{"compound": "trigonal Ga3N2", "space_group": "P3m1, trigonal", "method": "r2SCAN", "cell volume [Å³]": 1035, "number of atoms in the cell": 80}